SrZn2N2 (P-3m1) / DFT (r2SCAN) / κL along the highest-κ direction at 300 K (r2SCAN, BTE) 8.93 W/m-K
ν-BDyO3 / DFT (r2SCAN) / κL along the highest-κ direction at 300 K (r2SCAN, BTE) 4.18 W/m-K
ClCuPdSe2 (Pnma, orthorhombic), temperature: 300 / r2SCAN+rVV10 / κL along the highest-κ direction at 300 K (r2SCAN, BTE) 4.85 W/m-K / isotope-pure κph at T = 300 K, averaged over directions (BTE, r2SCAN) 4.28 W/m-K / four-phonon contribution to the total scattering rate of heat-carrying phonons at 300 K (BTE, r2SCAN) 9.1 % / mean free path above which phonons carry half of the heat at 300 K (Boltzmann transport, r²SCAN) 63.1 nm / κph,a (300 K, r2SCAN BTE) 4.85 W/m-K / b-axis lattice thermal conductivity at 300 K from the Boltzmann transport equation with r2SCAN 3.02 W/m-K
GeH2La2 (P-3m1, trigonal), temperature: 300 / DFT (r2SCAN) (remark: without scattering by electrons) / κL along the highest-κ direction at 300 K (r2SCAN, BTE) 5.92 W/m-K / isotope-pure κph at T = 300 K, averaged over directions (BTE, r2SCAN) 5.67 W/m-K / κph,a (300 K, r2SCAN BTE) 5.92 W/m-K / b-axis lattice thermal conductivity at 300 K from the Boltzmann transport equation with r2SCAN 5.92 W/m-K / lattice thermal conductivity κL in the c direction at 300 K from the phonon BTE with the r2SCAN functional 4.99 W/m-K
AsBiOSr4 (I4mm, tetragonal) / r2SCAN+rVV10 / κL along the highest-κ direction at 300 K (r2SCAN, BTE) 2.08 W/m-K
Hf2La2O5S2 (I4/mmm, tetragonal) / DFT (r2SCAN) / κL along the highest-κ direction at 300 K (r2SCAN, BTE) 11.90 W/m-K
O6Te2Th (P21/c, monoclinic), temperature: 300 / r2SCAN+rVV10 / κL along the highest-κ direction at 300 K (r2SCAN, BTE) 1.69 W/m-K / isotope-pure κph at T = 300 K, averaged over directions (BTE, r2SCAN) 1.47 W/m-K / four-phonon contribution to the total scattering rate of heat-carrying phonons at 300 K (BTE, r2SCAN) 14.0 % / mean free path above which phonons carry half of the heat at 300 K (Boltzmann transport, r²SCAN) 22.4 nm / κph,a (300 K, r2SCAN BTE) 1.68 W/m-K / b-axis lattice thermal conductivity at 300 K from the Boltzmann transport equation with r2SCAN 1.46 W/m-K
Sn5O6 (tin oxide) (P21/c, monoclinic) / r2SCAN+rVV10 / κL along the highest-κ direction at 300 K (r2SCAN, BTE) 6.40 W/m-K
HfSe2 (hafnium selenide) (P-3m1, trigonal) / r2SCAN+rVV10 / κL along the highest-κ direction at 300 K (r2SCAN, BTE) 11.35 W/m-K
Na2Sn4O9 (sodium tin oxide) (P-3c1, trigonal) / r2SCAN+rVV10 / κL along the highest-κ direction at 300 K (r2SCAN, BTE) 9.73 W/m-K
P8Pd5S2 (P21/c, monoclinic), temperature: 300 / r2SCAN+rVV10 / κL along the highest-κ direction at 300 K (r2SCAN, BTE) 31.62 W/m-K / isotope-pure κph at T = 300 K, averaged over directions (BTE, r2SCAN) 22.62 W/m-K / four-phonon contribution to the total scattering rate of heat-carrying phonons at 300 K (BTE, r2SCAN) 6.4 % / mean free path above which phonons carry half of the heat at 300 K (Boltzmann transport, r²SCAN) 123.1 nm / κph,a (300 K, r2SCAN BTE) 4.83 W/m-K / b-axis lattice thermal conductivity at 300 K from the Boltzmann transport equation with r2SCAN 28.34 W/m-K
ZnIn2SnP4 (zinc indium tin phosphide) (I-4, tetragonal), temperature: 300 / DFT (r2SCAN) / κL along the highest-κ direction at 300 K (r2SCAN, BTE) 40.52 W/m-K / isotope-pure κph at T = 300 K, averaged over directions (BTE, r2SCAN) 42.24 W/m-K / four-phonon contribution to the total scattering rate of heat-carrying phonons at 300 K (BTE, r2SCAN) 19.7 % / mean free path above which phonons carry half of the heat at 300 K (Boltzmann transport, r²SCAN) 492.2 nm / κph,a (300 K, r2SCAN BTE) 40.52 W/m-K / b-axis lattice thermal conductivity at 300 K from the Boltzmann transport equation with r2SCAN 40.52 W/m-K